L12-ordered Pt3Cu was studied in r2SCAN, where its field gradient Vzz (Cu) equals 0.00 ×10²¹ V/m².
Cu3SbF12 (space group Im-3m) was studied in r2SCAN, where its field gradient Vzz (Cu) equals -13.4 ×10²¹ V/m², its field gradient's asymmetry (Cu) equals 0.00, its quadrupole coupling size (Cu) equals 71.5 MHz, its highest NQR line (Cu) equals 35.8 MHz and its field gradient Vzz (Sb) equals 0.00 ×10²¹ V/m².
C6H8BrN (space group Pnma) was studied in r2SCAN+rVV10, where its field gradient Vzz (N) equals 1.95 ×10²¹ V/m², its field gradient's asymmetry (N) equals 0.56, its quadrupole coupling size (N) equals 0.966 MHz, its highest NQR line (N) equals 0.861 MHz, its field gradient Vzz (Br) equals 6.44 ×10²¹ V/m² and its field gradient's asymmetry (Br) equals 0.31.
Within r2SCAN, MgMoPt2 (space group P4/mmm) is found to have a field gradient Vzz (Mg) of -0.59 ×10²¹ V/m², a field gradient's asymmetry (Mg) of 0.00, a quadrupole coupling size (Mg) of 2.83 MHz and a highest NQR line (Mg) of 0.848 MHz.
PrBi2O4Cl (space group P4/mmm) was studied in r2SCAN, where its field gradient Vzz (Bi) equals -21.3 ×10²¹ V/m², its field gradient's asymmetry (Bi) equals 0.00, its quadrupole coupling size (Bi) equals 218 MHz, its highest NQR line (Bi) equals 36.3 MHz, its field gradient Vzz (O) equals 7.65 ×10²¹ V/m² and its field gradient's asymmetry (O) equals 0.91.
Ca5Ge2As6 (space group Pbam) was studied in r2SCAN, where its field gradient Vzz (Ge) equals -2.81 ×10²¹ V/m², its field gradient's asymmetry (Ge) equals 0.82, its quadrupole coupling size (Ge) equals 13.3 MHz and its highest NQR line (Ge) equals 2.10 MHz.
Within r2SCAN, Sr2Zn3In (space group Fmmm) is found to have a field gradient Vzz (In) of 9.03 ×10²¹ V/m², a field gradient's asymmetry (In) of 0.13, a quadrupole coupling size (In) of 169 MHz and a highest NQR line (In) of 28.1 MHz.
Within r2SCAN+rVV10, LiRaP (space group Pnma) is found to have a field gradient Vzz (P) of 2.23 ×10²¹ V/m² and a field gradient's asymmetry (P) of 0.20.
Within r2SCAN, CrPd6Sn (space group P4/mmm) is found to have a field gradient Vzz (Cr) of -0.04 ×10²¹ V/m², a field gradient's asymmetry (Cr) of 0.00, a quadrupole coupling size (Cr) of 0.145 MHz, a highest NQR line (Cr) of 0.073 MHz, a field gradient Vzz (Sn) of -0.81 ×10²¹ V/m² and a field gradient's asymmetry (Sn) of 0.00.
Within r2SCAN, NdPd3S4 (space group Pm-3n) is found to have a field gradient Vzz (Nd) of 0.00 ×10²¹ V/m², a field gradient Vzz (S) of -12.0 ×10²¹ V/m², a field gradient's asymmetry (S) of 0.00, a quadrupole coupling size (S) of 20.1 MHz and a highest NQR line (S) of 10.0 MHz.
BaPd3As2 (space group C2/m) was studied in r2SCAN, where its field gradient Vzz (Ba) equals -5.59 ×10²¹ V/m², its field gradient's asymmetry (Ba) equals 0.17, its quadrupole coupling size (Ba) equals 31.9 MHz and its highest NQR line (Ba) equals 16.0 MHz.
YMnInTe3 (space group P21/m) was studied in r2SCAN+rVV10, where its field gradient Vzz (In) equals 1.63 ×10²¹ V/m², its field gradient's asymmetry (In) equals 0.23, its quadrupole coupling size (In) equals 30.4 MHz and its highest NQR line (In) equals 5.04 MHz.
Ag2MoO4 (space group Cm) was studied in r2SCAN, where its field gradient Vzz (Ag) equals -8.47 ×10²¹ V/m², its field gradient's asymmetry (Ag) equals 0.80, its field gradient Vzz (Mo) equals -3.96 ×10²¹ V/m², its field gradient's asymmetry (Mo) equals 0.53, its quadrupole coupling size (Mo) equals 2.10 MHz and its highest NQR line (Mo) equals 0.601 MHz.
Rb2Cu3AcF12 (space group R-3m) was studied in r2SCAN, where its field gradient Vzz (Cu) equals 13.7 ×10²¹ V/m² and its field gradient's asymmetry (Cu) equals 0.05.
PtGe13Si17P (space group P1) was studied in r2SCAN, where its field gradient Vzz (P) equals -5.53 ×10²¹ V/m² and its field gradient's asymmetry (P) equals 0.09.
Y6AgAl5 (space group Cmmm) was studied in r2SCAN, where its field gradient Vzz (Ag) equals 0.58 ×10²¹ V/m² and its field gradient's asymmetry (Ag) equals 0.60.
Within r2SCAN+U+rVV10, CdCl2-type CoCl2 is found to have a field gradient Vzz (Co) of 9.12 ×10²¹ V/m², a field gradient's asymmetry (Co) of 0.00, a quadrupole coupling size (Co) of 92.6 MHz, a highest NQR line (Co) of 19.8 MHz, a field gradient Vzz (Cl) of -2.33 ×10²¹ V/m² and a field gradient's asymmetry (Cl) of 0.00.
Within r2SCAN, CrNi2Rh5 (space group I4/mmm) is found to have a field gradient Vzz (Cr) of -0.44 ×10²¹ V/m², a field gradient's asymmetry (Cr) of 0.00, a quadrupole coupling size (Cr) of 1.60 MHz, a highest NQR line (Cr) of 0.801 MHz, a field gradient Vzz (Ni) of -1.72 ×10²¹ V/m² and a field gradient's asymmetry (Ni) of 0.00.
Within r2SCAN, La2Co2Ge (space group C2/c) is found to have a field gradient Vzz (La) of 11.6 ×10²¹ V/m², a field gradient's asymmetry (La) of 0.80, a quadrupole coupling size (La) of 58.0 MHz, a highest NQR line (La) of 11.6 MHz, a field gradient Vzz (Co) of 1.25 ×10²¹ V/m² and a field gradient's asymmetry (Co) of 0.98.
Within r2SCAN, Rh2Pt8Zn (space group C2/m) is found to have a field gradient Vzz (Rh) of -0.50 ×10²¹ V/m², a field gradient Vzz (Zn) of 0.48 ×10²¹ V/m², a field gradient's asymmetry (Zn) of 0.58, a quadrupole coupling size (Zn) of 1.42 MHz and a highest NQR line (Zn) of 0.403 MHz.
LiCrHfSe4 (space group P2/m) was studied in r2SCAN, where its field gradient Vzz (Li) equals 0.009 ×10²¹ V/m², its field gradient's asymmetry (Li) equals 0.54, its quadrupole coupling size (Li) equals 0.0087 MHz, its highest NQR line (Li) equals 0.0045 MHz, its field gradient Vzz (Cr) equals 1.15 ×10²¹ V/m² and its field gradient's asymmetry (Cr) equals 0.78.
MgIrZnSi (space group P63mc) was studied in r2SCAN, where its field gradient Vzz (Mg) equals -0.65 ×10²¹ V/m², its field gradient's asymmetry (Mg) equals 0.00, its quadrupole coupling size (Mg) equals 3.14 MHz, its highest NQR line (Mg) equals 0.943 MHz, its field gradient Vzz (Zn) equals -2.12 ×10²¹ V/m² and its field gradient's asymmetry (Zn) equals 0.00.
Within r2SCAN, LiNdTi2O6 (space group Pmc21) is found to have a field gradient Vzz (Li) of -0.128 ×10²¹ V/m², a field gradient's asymmetry (Li) of 0.65, a quadrupole coupling size (Li) of 0.124 MHz, a highest NQR line (Li) of 0.066 MHz, a field gradient Vzz (Ti) of 2.68 ×10²¹ V/m² and a field gradient's asymmetry (Ti) of 0.39.
NaPd2S3 (space group P-3m1) was studied in r2SCAN, where its field gradient Vzz (Na) equals -0.50 ×10²¹ V/m², its field gradient's asymmetry (Na) equals 0.00, its quadrupole coupling size (Na) equals 1.27 MHz, its highest NQR line (Na) equals 0.633 MHz, its field gradient Vzz (S) equals -4.71 ×10²¹ V/m² and its field gradient's asymmetry (S) equals 0.65.